Calculations on S2O5F2 (P-42_1c) with r2SCAN+rVV10 yield a cell volume of 499.3 Å³ and a number of atoms in the cell of 36.